DFT results

According to r²SCAN, Ag2ScInO4 (P-3m1) has a mean on site force constant (Ag) of 127 N/m, a mean on site force constant (Sc) of 222 N/m, a mean on site force constant (In) of 283 N/m and a mean on site force constant (O) of 191 N/m.
According to r²SCAN, tetragonal ZrOS (P4/nmm) has a mean on site force constant (Zr) of 250 N/m, a mean on site force constant (O) of 216 N/m and a mean on site force constant (S) of 155 N/m.
According to r²SCAN+U, BaYCuFeO5 (P4mm) has a mean on site force constant (Ba) of 100 N/m, a mean on site force constant (Y) of 181 N/m, a mean on site force constant (Cu) of 226 N/m, a mean on site force constant (Fe) of 291 N/m and a mean on site force constant (O) of 157 N/m.
According to r²SCAN, chlorspodiosite (Ca2(PO4)Cl) has a mean on site force constant (Ca) of 114 N/m, a mean on site force constant (P) of 1020 N/m, a mean on site force constant (O) of 325 N/m and a mean on site force constant (Cl) of 66 N/m.
At the r²SCAN+rVV10 level, Hg3CdS4 (I-42m) shows a mean on site force constant (Hg) of 68 N/m, a mean on site force constant (Cd) of 95 N/m and a mean on site force constant (S) of 118 N/m.
At the r²SCAN level, Y2Hf2O7 pyrochlore shows a mean on site force constant (Y) of 160 N/m, a mean on site force constant (Hf) of 379 N/m and a mean on site force constant (O) of 201 N/m.
At the r²SCAN+rVV10 level, KGeH (P2_1/m) shows a mean on site force constant (K) of 33 N/m, a mean on site force constant (Ge) of 144 N/m and a mean on site force constant (H) of 81 N/m.
At the r²SCAN level, LaAlO3 (Imma) shows a mean on site force constant (La) of 195 N/m, a mean on site force constant (Al) of 318 N/m and a mean on site force constant (O) of 206 N/m.
At the r²SCAN+rVV10 level, Sr4GeTe5 (I4) shows a mean on site force constant (Sr) of 66 N/m, a mean on site force constant (Ge) of 43 N/m and a mean on site force constant (Te) of 67 N/m.
According to r²SCAN, CaWO4 (I4_1/a) has a mean on site force constant (Ca) of 108 N/m, a mean on site force constant (W) of 993 N/m and a mean on site force constant (O) of 271 N/m.
According to r²SCAN+rVV10, CsI2Br (Pnma) has a mean on site force constant (Cs) of 25 N/m, a mean on site force constant (I) of 56 N/m and a mean on site force constant (Br) of 37 N/m.
According to r²SCAN+rVV10, LaSe2 (P2_1/c) has a mean on site force constant (La) of 108 N/m and a mean on site force constant (Se) of 91 N/m.
At the r²SCAN+rVV10 level, BiAlO3 (R-3) shows a mean on site force constant (Bi) of 314 N/m, a mean on site force constant (Al) of 318 N/m and a mean on site force constant (O) of 242 N/m.
At the r²SCAN level, Na2Pd3O4 (Immm) shows a mean on site force constant (Na) of 62 N/m, a mean on site force constant (Pd) of 328 N/m and a mean on site force constant (O) of 207 N/m.
According to r²SCAN, Y2Zr2O7 pyrochlore has a mean on site force constant (Y) of 156 N/m, a mean on site force constant (Zr) of 353 N/m and a mean on site force constant (O) of 188 N/m.
According to r²SCAN+U, Ni2PdTiO6 (R3) has a mean on site force constant (Ni) of 203 N/m, a mean on site force constant (Pd) of 551 N/m, a mean on site force constant (Ti) of 269 N/m and a mean on site force constant (O) of 210 N/m.